Computed values

compound; space group; functional; vibrational entropy (50 K) [J/(mol K)]; vibrational entropy (100 K) [J/(mol K)]; vibrational entropy (200 K) [J/(mol K)]; vibrational entropy (298 K) [J/(mol K)]; vibrational entropy (600 K) [J/(mol K)]; vibrational entropy (1000 K) [J/(mol K)]
titanium(III) oxybromide (TiOBr); Pmmn; r²SCAN+U+rVV10; 9.0; 25.5; 56.1; 79.8; 127.5; 164.7
PdSiS3; C2/m; r²SCAN+rVV10; 12.0; 37.0; 85.5; 124.5; 203.5; 265.5
LaMg2Pd; Cmcm; r²SCAN; 21.2; 58.0; 113.6; 150.8; 218.4; 269.2
MnTi(SO4)3; R3c; r²SCAN+U; 24; 82; 197; 292; 517; 711
Pr4O4Se3; Amm2; r²SCAN; 35; 109; 234; 326; 505; 641
SrBiCuS3; P2_1/m; r²SCAN; 32.4; 87.0; 170.4; 225.6; 327.0; 403.2
CdC4N2H4Cl2; C2/m; r²SCAN+rVV10; 27; 75; 152; 209; 342; 468
Sr2Pt(OH)8; P21/c; r²SCAN; 23; 78; 190; 287; 507; 699